When GaCr2Se4 (Fd-3m) is calculated with r²SCAN + spin-orbit coupling, the spin-only saturation magnetization μ₀M_s is 0.52 T.
We ran r²SCAN on Sc2Al (P6_3/mmc) and found that its reflection dip wavelength λ_dip is 460 nm and its reflectivity at the dip is 41 %.
When Y6BiSb3Te2 (C2/m) is calculated with r²SCAN+rVV10, the volume-specific absorption cross-section σ_abs/V of a small sphere in H₂O (400–700 nm) is 11 μm²/μm³ and the volume-specific absorption cross-section σ_abs/V of a small sphere in H₂O (700–1350 nm) is 11 μm²/μm³.
We ran r²SCAN+rVV10 on Ti2AlC (0001) grown on CaSO4 (001) (remark: this method failed a lab check: work of separation) and found that its work per unit area to separate the interface into two free surfaces is 1.89 J m-2.
When CeIn2PuSe4 (P2/m) is calculated with r²SCAN+rVV10, the energy above the convex hull is 86 meV atom⁻¹, the cohesive energy of the solid is 4.39 eV atom⁻¹ and the calculated density is 6.44 g/cm^3.
When Os6AlSi (P4/mmm) is calculated with r²SCAN, the lowest optical phonon frequency at Γ (imaginary shown as negative) is -79.33 cm⁻¹.
We ran WC on In2Al4As5P (P3m1) (lattice fixed to that of Ga2Al4As5P) and found that its calculated VBM–CBM gap is 0.89 eV.
When LaHgO2Cl (P2_1/m) is calculated with r²SCAN, the effective hole mass 8° away from the [10−1] direction is 2.7 m_e, the effective hole mass 15° away from the [101] direction is 3.4 m_e and the hole effective mass along the b axis is 3.6 m_e.